First-principles data

At the PBEsol level, YCuSnSeS2 (Cc) shows a unit cell volume of 509.1 Å³ and a number of formula units Z of 4.
According to r2SCAN, Ba4PbZn2Ge3O14 (P2_1) has a volume of the unit cell (Z = 2) of 807.4 Å³ and a volume per atom of 16.82 Å³.
According to PBEsol, Nb4As3P (C2) has a unit cell volume of 267.6 Å³ and a number of formula units Z of 2.
At the PBE level, MgSiSb2 (Pna2_1) shows a volume of the conventional unit cell of 497.2 Å³ and a number of formula units Z of 4.